Compound; Symmetry; Functional; Result
MgAs2; I4122; MACE-MPA-0 (machine-learned potential); "volume of the conventional unit cell 295.6 Å³; number of formula units Z 4"
Ti3Sn; Pmmn; PET-OMat-S (machine-learned potential); "volume of the conventional unit cell (8 atoms) 144.5 Å³; volume per atom 18.07 Å³"
HgCs2I4; P21; DFT (PBEsol); "unit cell volume 665.5 Å³; number of formula units Z 2"
Sn3Cu2AuPd6; Pmmm; DFT (PBEsol); conventional cell volume (12 atoms) 186.5 Å³